Computed values

Ga3PSb2 in R3; SCAN+rVV10; calculated energy of the lowest unoccupied state relative to the highest occupied state: 0.000 eV